Formula & Space group & Case & Method & Binding energy of one added H atom [eV] & Volume that one added H atom takes up [Å³] & Change of the cell's net moment with one H atom added [μB] \\
\hline
BaSr₃Al₈ & P4mm & H interstitial (Hᵢ) & r2SCAN & 0.40 & 1.8 & 0.00 \\